First-principles data

## Al<sub>2</sub>BaGeSi [P3m1, No. 156]
r²SCAN results
nearest neighbours (Al–Si): 2.56 Å
nearest neighbours (Al–Ge): 2.57 Å
nearest neighbours (Ba–Ge): 3.31 Å

## PtMgTe<sub>2</sub> [Immm, No. 71]
r2SCAN+rVV10 results
nearest neighbours (Pt–Te): 2.67 Å
nearest neighbours (Mg–Te): 2.87 Å

## Ac<sub>2</sub>O<sub>4</sub> [C2/m, No. 12]
r²SCAN results
nearest neighbours (O–O): 1.49 Å
nearest neighbours (Ac–O): 2.50 Å

## Rh<sub>2</sub>CoSc<sub>5</sub> [Pbam, No. 55]
r²SCAN results
nearest neighbours (Sc–Co): 2.56 Å
nearest neighbours (Sc–Rh): 2.71 Å